Simulation summary

Compound	Symmetry	Theory	Remark	Result
Y-Mg compound Y6Mg23	#225	BEEF-vdW	-	total magnetic moment 0.00 μB per formula unit
Mg3Fe4V6O24 (magnesium iron vanadium oxide)	#2	r2SCANh	-	net moment per formula unit 0.00 μB
GaSbCl6	#14	HSE06+D3	-	total magnetization 0.00 μB per formula unit
PtPdNi2	C2/m	DFT (PBEsol)	another spin order may be lower	total spin moment 2.01 μB/formula unit
Tl4MgCl6 (thallium magnesium chloride)	#229	r2SCAN+rVV10	-	magnetic moment per formula unit 0.00 μB
Fe-Co-Ni compound FeCo2Ni	#216	r2SCAN meta-GGA	-	total magnetic moment 7.42 μB per formula unit
TcTa15LaBa7O48	#143	r2SCAN meta-GGA	the magnetic order is undecided	net moment 3.00 μB/formula unit
PbSnS2	R-3m	r2SCAN+rVV10	-	total magnetization 0.00 μB per formula unit